{"compound": "rock-salt ThC", "method": "HSEsol", "unit-cell volume (8 atoms) [Å³]": 150.6}
{"compound": "HfTiC", "space_group": "R3m", "method": "PET-OMAD-S (machine-learned potential)", "unit-cell volume (hexagonal axes, Z = 3) [Å³]": 130.8}